## CsLiTlBi (No. 160), neutral Li vacancy (V$_{Li}$), 32 atoms per supercell
r2SCAN results
calculated largest energy gap near the Fermi level: 0.556 eV
calculated ε(lowest unoccupied) − ε(highest occupied): 0.000 eV

## silver zinc tin sulfide (No. 121), Hg incorporated on the Ag sublattice (Hg$_{Ag}$), site fraction 1/8
r2SCAN results
calculated largest energy gap near the Fermi level: 0.393 eV
calculated ε(lowest unoccupied) − ε(highest occupied): 0.000 eV

## Ga$_4$Al$_3$AsSb$_6$ (No. 8)
r2SCANh results
calculated largest energy gap near the Fermi level: 0.298 eV
calculated ε(lowest unoccupied) − ε(highest occupied): 0.298 eV

## Na2H4AlO4Cl (P4/nmm)
DD-RSH-CAM results
calculated largest energy gap near the Fermi level: 9.575 eV
calculated ε(lowest unoccupied) − ε(highest occupied): 9.575 eV

## cubic double perovskite strontium aluminum niobate, Mo incorporated on the Al sublattice (Mo$_{Al}$), site fraction 1/4
DD-RSH-CAM results
remark: doubtful
calculated largest energy gap near the Fermi level: 2.842 eV

## strontium carbonate (No. 40)
HSE06 results
calculated largest energy gap near the Fermi level: 6.293 eV
calculated ε(lowest unoccupied) − ε(highest occupied): 6.293 eV

## InGa$_4$Al$_3$P$_8$ (No. 115), neutral interstitial H atom (H$_{i}$), 32 atoms per supercell
PBEsol results
calculated largest energy gap near the Fermi level: 0.383 eV
calculated ε(lowest unoccupied) − ε(highest occupied): 0.000 eV

## InAlB$_4$N$_6$ (No. 156), Si incorporated on the In sublattice (Si$_{In}$), site fraction 1/4
HISS results
calculated largest energy gap near the Fermi level: 1.814 eV
calculated ε(lowest unoccupied) − ε(highest occupied): 1.814 eV
net μ$_{spin}$ per cell: 1 Bohr magnetons
maximum spin magnetic moment on a single atom: 0.239 Bohr magnetons